Computed values

K3SrTe (P4/nmm); r2SCAN; unit-cell volume: 618.3 Å³; number of atoms in the cell: 10
Mg2CdZnSe4 (R-3m); PBEsol; conventional cell volume (hexagonal axes): 489.0 Å³; number of formula units Z: 3
Ta₄Nb₄W (I4/mmm); r2SCAN; unit cell volume (Z = 2): 319.3 Å³
YB₆ (Pm-3m); mBEEF; unit-cell volume (7 atoms): 68.31 Å³